First-principles data

Mn5Si3-type pentatitanium trisilicide by rev-vdW-DF2 → cell volume V (Z = 2) 244.6 Å³
tetragonal LiBa$_{4}$TaNb$_{2}$O$_{12}$ (I4/mmm) by HSE06 → conventional cell volume (40 atoms) 551.5 Å³
orthorhombic Ti$_{2}$AuB (Cmcm) by r2SCAN → conventional cell volume 218.6 Å³, number of formula units Z 4
tetragonal GaNO$_{4}$ (I-4) by PBEsol → cell volume V (12 atoms) 132.8 Å³